Computed values

r²SCAN run on Hf2Zr2Pb3B3 [P3m1] finished: volume of the conventional unit cell (10 atoms) = 192.1 Å³, volume per atom = 19.21 Å³
SevenNet-0 (machine-learned potential) run on VTaCN [P-6m2] finished: unit cell volume = 46.41 Å³, number of atoms in the cell = 4, volume per atom = 11.60 Å³
SevenNet-l3i5+D3(BJ) (machine-learned potential) run on CaTe2O5 [C2/c] finished: volume of the conventional unit cell (Z = 4) = 520.4 Å³
PBEsol run on NiAs-type PtBi finished: unit cell volume = 90.25 Å³, number of formula units Z = 2, volume per atom = 22.56 Å³